Calculated properties

Hf5C4Se in R-3m was studied in GGA-PBEsol, where its ΔH<sub>f</sub> equals -1.05 eV/atom.
orthorhombic MgScSe<sub>4</sub>Y in No. 74 was studied in r2SCAN+rVV10, where its energy separation ΔE to the next valence band equals 0.00 eV.
HgMn3Te4 in P-4m2 was studied in r2SCAN+rVV10, where its ΔH<sub>f</sub> equals -0.44 eV/atom.
monoclinic AsBi<sub>2</sub>Ca<sub>6</sub>P in No. 14 was studied in r2SCAN+rVV10, where its number of 4p electrons per arsenic atom in filled states equals 5.0, its barycentre of the filled part of the As 4p band referenced to the valence band edge E<sub>v</sub> equals -1.43 eV, its number of 3p electrons per phosphorus atom in filled states equals 5.0 and its barycentre of the filled part of the P 3p band referenced to the valence band edge E<sub>v</sub> equals -1.58 eV.
Ba2EuCl7 in P21/c was studied in r2SCAN+rVV10, where its 11 component of the elastic stiffness tensor in Voigt notation equals 38.0 GPa, its 12 component of the elastic stiffness tensor in Voigt notation equals 26.8 GPa, its 13 component of the elastic stiffness tensor in Voigt notation equals 22.6 GPa, its 22 component of the elastic stiffness tensor in Voigt notation equals 61.5 GPa, its 23 component of the elastic stiffness tensor in Voigt notation equals 30.8 GPa and its 33 component of the elastic stiffness tensor in Voigt notation equals 60.5 GPa.
monoclinic Ca<sub>2</sub>Cu<sub>3</sub>Rh in No. 8 was studied in r²SCAN, where its total magnetic moment per atom equals 0.00 Bohr magnetons per atom.
Within r²SCAN, hexagonal GePdTi in No. 189 is found to have a compression modulus of 163 GPa.
Within r²SCAN, hexagonal Ag<sub>2</sub>AlGa<sub>6</sub> in No. 187 is found to have a Fermi-level DOS projected onto Ag 4d orbitals (per eV per Ag atom) of 0.057, a Fermi-level DOS projected onto Ga 4s orbitals (per eV per Ga atom) of 0.12, a Fermi-level DOS projected onto Ga 4p orbitals (per eV per Ga atom) of 0.29 and a Fermi-level DOS projected onto Al 3p orbitals (per eV per Al atom) of 0.24.